Compound	Space group	Method	Width of the energy range where the principal components of Re ε differ in sign [eV]	Average imaginary part of the interband relative permittivity (800–2500 nm)
BaPdIn3	Cmcm	r2SCAN	0.00	39
Ba₂RhPt₃Sn₄	P4̄m2	r2SCAN	0.00	37
BaCa2MgPt	P4/mmm	r2SCAN	0.00	21
MgNi₇As₂	I4/mmm	r2SCAN	0.00	44
Ba₂Ir₂Al₃	C2/m	r2SCAN	0.00	35
Sr₂Pt₃Zn₆	P6̄2m	r2SCAN	0.00	38
ScAu₂Al₂	I4/mmm	r2SCAN	0.00	23
Sr₂Ag₄In₃Ga	P4̄m2	r2SCAN	0.00	32
Pd₅AuSb	P4/mmm	r2SCAN	0.00	25
La₈CuAu₂	C2/m	r2SCAN	0.00	53
Ca₂Pt₂In₃Sn	Cm	r2SCAN	0.00	26
Sc₆MgIr₅	Immm	r2SCAN	0.00	52
ZrPd₇	I4/mmm	r2SCAN	0.00	37
YSc₅Al₄	P4/mmm	r2SCAN	0.00	34
Ba₄Cu₃Ga	Pmm2	r2SCAN	0.00	24
YMg₇	I4/mmm	r2SCAN	0.00	45